Calculated properties

At the r2SCAN level, BaRh2Si9 (space group C2/c) shows a shear modulus of 79 GPa and a Young's modulus of 194 GPa.